Calculated properties

Rb2SnBr4 in Cmmm was studied in r2SCAN+rVV10, where its 4p-projected electron count per Rb site in the occupied bands equals 6.0, its VBM-referenced center of mass of the occupied Rb 4p partial DOS equals -9.97 eV, its 5s-projected electron count per Sn site in the occupied bands equals 2.0, its VBM-referenced center of mass of the occupied Sn 5s partial DOS equals -4.79 eV, its 5p-projected electron count per Sn site in the occupied bands equals 1.4 and its 4p-projected electron count per Br site in the occupied bands equals 5.6.
Within DFT (r2SCAN), Ba₂Au₄ZnGa₃ in P4̄m2 is found to have a 4s-projected electron count per Ga site in the occupied bands of 1.6, a DOS-weighted average of E − EF over occupied Ga 4s states of -6.15 eV, a 4p-projected electron count per Ga site in the occupied bands of 2.6 and a DOS-weighted average of E − EF over occupied Ga 4p states of -2.81 eV.
Ca₂Ni₃IrP₄ in P4̄m2 was studied in DFT (r2SCAN), where its 3d-projected electron count per Ni site in the occupied bands equals 8.9, its DOS-weighted average of E − EF over occupied Ni 3d states equals -2.67 eV, its 5d-projected electron count per Ir site in the occupied bands equals 8.1, its DOS-weighted average of E − EF over occupied Ir 5d states equals -3.72 eV, its 3p-projected electron count per P site in the occupied bands equals 3.9 and its DOS-weighted average of E − EF over occupied P 3p states equals -4.69 eV.
K₃NpO₄(OH)₂·2H₂O in P2₁/c was studied in DFT (r2SCAN), where its 3p-projected electron count per K site in the occupied bands equals 6.0, its VBM-referenced center of mass of the occupied K 3p partial DOS equals -11.63 eV, its 6d-projected electron count per Np site in the occupied bands equals 1.8, its VBM-referenced center of mass of the occupied Np 6d partial DOS equals -2.92 eV, its 5f-projected electron count per Np site in the occupied bands equals 3.6 and its VBM-referenced center of mass of the occupied Np 5f partial DOS equals -1.63 eV.
Within DFT (r2SCAN), BaPtInSn₂ in Imm2 is found to have a 5p-projected electron count per Ba site in the occupied bands of 6.0, a DOS-weighted average of E − EF over occupied Ba 5p states of -13.73 eV, a 5d-projected electron count per Pt site in the occupied bands of 9.1, a DOS-weighted average of E − EF over occupied Pt 5d states of -3.34 eV, a 5s-projected electron count per In site in the occupied bands of 1.3 and a DOS-weighted average of E − EF over occupied In 5s states of -5.32 eV.
LaMn₅Ge₃ in Cmcm was studied in DFT (r2SCAN), where its 5d-projected electron count per La site in the occupied bands equals 2.1, its DOS-weighted average of E − EF over occupied La 5d states equals -2.83 eV, its 4f-projected electron count per La site in the occupied bands equals 0.2, its DOS-weighted average of E − EF over occupied La 4f states equals -1.70 eV, its 3d-projected electron count per Mn site in the occupied bands equals 5.6 and its DOS-weighted average of E − EF over occupied Mn 3d states equals -3.16 eV.
Within DFT (r2SCAN), RbLu(SO₄)₂ in P2/c is found to have a 4p-projected electron count per Rb site in the occupied bands of 6.0, a VBM-referenced center of mass of the occupied Rb 4p partial DOS of -7.79 eV, a 5d-projected electron count per Lu site in the occupied bands of 1.2, a VBM-referenced center of mass of the occupied Lu 5d partial DOS of -4.03 eV, a 4f-projected electron count per Lu site in the occupied bands of 14 and a VBM-referenced center of mass of the occupied Lu 4f partial DOS of -1.93 eV.
KGe₃AsP₂ in Pmc2₁ was studied in r2SCAN+rVV10, where its 3p-projected electron count per K site in the occupied bands equals 6.0, its VBM-referenced center of mass of the occupied K 3p partial DOS equals -14.32 eV, its 4s-projected electron count per Ge site in the occupied bands equals 1.4, its VBM-referenced center of mass of the occupied Ge 4s partial DOS equals -8.34 eV, its 4p-projected electron count per Ge site in the occupied bands equals 2.5 and its 4s-projected electron count per As site in the occupied bands equals 1.7.
Sc₂Ni₆Si in C2/m was studied in DFT (r2SCAN), where its 3d-projected electron count per Sc site in the occupied bands equals 1.9, its DOS-weighted average of E − EF over occupied Sc 3d states equals -2.47 eV, its 3d-projected electron count per Ni site in the occupied bands equals 8.9, its DOS-weighted average of E − EF over occupied Ni 3d states equals -2.09 eV, its 3p-projected electron count per Si site in the occupied bands equals 3.2 and its DOS-weighted average of E − EF over occupied Si 3p states equals -4.36 eV.
Within r2SCAN+rVV10, C₆H₇Br₄NTi in P2₁/c is found to have a 2p-projected electron count per C site in the occupied bands of 2.8, a VBM-referenced center of mass of the occupied C 2p partial DOS of -4.49 eV, a 4p-projected electron count per Br site in the occupied bands of 5.3 and a VBM-referenced center of mass of the occupied Br 4p partial DOS of -1.46 eV.
MoNi₃ in Pmmn was studied in DFT (r2SCAN), where its 4d-projected electron count per Mo site in the occupied bands equals 5.4, its DOS-weighted average of E − EF over occupied Mo 4d states equals -3.43 eV, its 3d-projected electron count per Ni site in the occupied bands equals 8.8 and its DOS-weighted average of E − EF over occupied Ni 3d states equals -2.37 eV.
Within DFT (r2SCAN), Na₃MoH₈ in I4̄2m is found to have a 4d-projected electron count per Mo site in the occupied bands of 5.3, a VBM-referenced center of mass of the occupied Mo 4d partial DOS of -2.18 eV, a 1s-projected electron count per H site in the occupied bands of 1.3 and a VBM-referenced center of mass of the occupied H 1s partial DOS of -2.66 eV.